{"formula": "lithium hexahydroxyplatinate", "sg": "No. 14", "xc": "DFT (r2SCAN)", "formation energy per atom [eV atom⁻¹]": -1.24}